Calculated properties

tetragonal BaAu4Al4 in P4_2/nmc by r²SCAN → colour CIELAB (L*) 81, colour CIELAB (a*) 3, colour CIELAB (b*) 1, colour CIELAB (C*) 3
orthorhombic Cs2Pd3S4 in Fmmm, hole carriers by r2SCAN + SOC (remark: The undoped crystal's own electrons and holes change the coefficient by 10 μV/K or more up to 10¹⁸ per cm³ at 900 K, and the second set's often at heavier doping and lower temperature too. Those values hang on the gap, and on giving electrons and holes the same relaxation time. r2SCAN usually makes a gap too narrow. HSE06 gives these bands a gap of 2.35 eV) → Seebeck coefficient at 300 K (doping 1e+18 per cm³) 651 μV/K, Seebeck coefficient at 300 K (doping 1e+19 per cm³) 454 μV/K, Seebeck coefficient at 300 K (doping 1e+20 per cm³) 268 μV/K, Seebeck coefficient at 300 K (doping 1e+21 per cm³) 119 μV/K
monoclinic Dy2Al3Si2 in C2/m by r²SCAN → phonon-limited resistivity at 300 K 16.0 μΩ cm
Hf3SnN2 in P63/mmc by r²SCAN → calculated band gap 0.00 eV